Computed values

## NiBTe3 (P-3m1, no. 164)
r2SCAN+rVV10 results
density: 6.53 g/cm^3
energy relative to competing phases: 100 meV/atom
cohesive energy: 3.79 eV atom⁻¹
DOS at EF: 0.42 per eV per atom

## AuCu3-type YPt3
DFT-r2SCAN results
density: 16.28 g/cm^3
energy relative to competing phases: -60 meV/atom
cohesive energy: 6.35 eV atom⁻¹
DOS at EF: 0.72 per eV per atom

## Nb-Zr-O glass (cation ratio Nb:Zr = 50:50)
r2SCAN+rVV10 results
remark: a learned potential made the glass
density: 4.97 g/cm^3

## tungsten molybdenum manganese carbide W2Mo9MnC6 (Cm, no. 8)
DFT-r2SCAN results
density: 10.14 g/cm^3
energy relative to competing phases: 34 meV/atom
cohesive energy: 6.51 eV atom⁻¹
DOS at EF: 0.48 per eV per atom

## amorphous As38Ge27Se35
r2SCAN+rVV10 results
remark: a learned potential made the glass
density: 4.663 g/cm^3
modulus of elasticity: 26.276 GPa
average CN: 2.907
mean bond length: 2.446 Å
ΔEf: -0.048 eV atom⁻¹

## Ba2UO2(PO4)2 (C2/m, no. 12)
DFT-r2SCAN results
remark: elastically unstable
density: 5.19 g/cm^3

## Co3CuAl6 (P3m1)
DFT-r2SCAN results
density: 4.916 g/cm^3
mean NN distance: 2.399 Å
a-axis lattice constant: 4.007 Å
c lattice constant: 9.772 Å
mean distance between the cobalt site and the 11 closest atoms: 2.523 Å

## vanadium tungsten silicide VWSi2 (Pm, no. 6)
DFT-r2SCAN results
density: 8.83 g/cm^3
energy relative to competing phases: 46 meV/atom
cohesive energy: 5.88 eV atom⁻¹
DOS at EF: 0.53 per eV per atom

## FePd6 (R-3m)
DFT-r2SCAN results
density: 11.11 g/cm^3
energy relative to competing phases: 92 meV/atom
cohesive energy: 4.20 eV atom⁻¹
DOS at EF: 0.71 per eV per atom

## Ni8Ir15Au4 intermetallic (C2/m, no. 12)
DFT-r2SCAN results
density: 18.48 g/cm^3
energy relative to competing phases: 73 meV/atom
cohesive energy: 5.78 eV atom⁻¹
DOS at EF: 0.93 per eV per atom

## LiFe2SbO6 (Cmc21)
r2SCAN+U results
density: 5.28 g/cm^3
energy relative to competing phases: 102 meV/atom

## Pt3Co5Pd2 (P3m1)
DFT-r2SCAN results
density: 13.57 g/cm^3
mean NN distance: 2.565 Å
a-axis lattice constant: 2.688 Å
c lattice constant: 21.38 Å
mean distance between the platinum site and the 12 closest atoms: 2.707 Å